compound  space group  functional  result
NaTlMnI6  P312  r2SCAN+U+rVV10  shortest Mn–I distance 2.90 Å; shortest Tl–I distance 3.05 Å; shortest Na–I distance 3.07 Å
SnGe2O6  C2/c  r²SCAN  shortest Ge–O distance 1.72 Å; shortest Sn–O distance 1.98 Å
SrAu2F8  Pnnm  r²SCAN  shortest Au–F distance 1.93 Å; shortest Sr–F distance 2.44 Å
RhPt2Sn4  R-3m  r²SCAN  shortest Pt–Sn distance 2.65 Å; shortest Rh–Sn distance 2.74 Å
Cu3Si  I4/mmm  r²SCAN  dNN(Cu–Cu) 2.52 Å; shortest Cu–Si distance 2.52 Å
MgCo3Ga2  P4/mmm  r²SCAN  shortest Co–Ga distance 2.44 Å; shortest Mg–Co distance 2.64 Å
MnNpCl5  C2/c  r2SCAN+U+rVV10  shortest Mn–Cl distance 2.37 Å; shortest Np–Cl distance 2.73 Å
PtPuBr6  C2/m  r2SCAN+rVV10  shortest Pt–Br distance 2.46 Å; shortest Pu–Br distance 2.68 Å
Cr3P  I-4  r²SCAN  shortest Cr–P distance 2.38 Å
Fe3GaSn2  P6/mmm  r²SCAN  dNN(Fe–Fe) 2.57 Å; shortest Fe–Ga distance 2.57 Å; shortest Fe–Sn distance 2.70 Å
Ag3PtI2Br6  C2/m  r2SCAN+rVV10  shortest Pt–Br distance 2.49 Å; shortest Ag–I distance 2.77 Å; shortest Ag–Br distance 2.84 Å
La3YN4  Pm-3m  r²SCAN  shortest La–N distance 2.61 Å; shortest Y–N distance 2.61 Å
Pd4Au3In  I4/mmm  r²SCAN  shortest Pd–Au distance 2.79 Å; shortest Pd–In distance 2.79 Å
Ba(O2)5  P4/mcc  r2SCAN+rVV10  dNN(O–O) 1.20 Å; shortest Ba–O distance 2.75 Å
ScRh3In2  P-3m1  r²SCAN  shortest Rh–In distance 2.75 Å; shortest Sc–Rh distance 2.76 Å
Rh2ZrGe  Cmcm  r²SCAN  shortest Rh–Ge distance 2.51 Å; shortest Rh–Zr distance 2.85 Å
BaNd2NiO5  Immm  r2SCAN+U  shortest Ni–O distance 1.92 Å; shortest Nd–O distance 2.37 Å; shortest Ba–O distance 2.97 Å
ordered Au3In0.5Ga0.5  P4/mmm  r²SCAN  dNN(Au–Au) 2.87 Å; shortest Au–Ga distance 2.87 Å; shortest Au–In distance 2.96 Å
CrIr3  Pm-3m  r²SCAN  shortest Cr–Ir distance 2.69 Å
Rb2MnZr3S8  R3m  r2SCAN+rVV10  shortest Mn–S distance 2.56 Å; shortest Zr–S distance 2.56 Å; shortest Rb–S distance 3.05 Å
La2IrPtIn4  Amm2  r²SCAN  shortest Pt–In distance 2.80 Å; shortest Ir–In distance 2.81 Å; shortest La–Ir distance 2.93 Å; shortest La–Pt distance 3.01 Å
Ag6ReF12  R-3  r²SCAN  shortest Re–F distance 1.92 Å; shortest Ag–F distance 2.19 Å
C14H16N2S  P-1  r2SCAN+rVV10  shortest H–N distance 1.01 Å; shortest C–H distance 1.08 Å; shortest C–N distance 1.31 Å; dNN(C–C) 1.36 Å; shortest C–S distance 1.73 Å
CaIrBN  P4/nmm  r²SCAN  shortest B–N distance 1.39 Å; shortest Ir–B distance 2.26 Å; shortest Ca–N distance 2.38 Å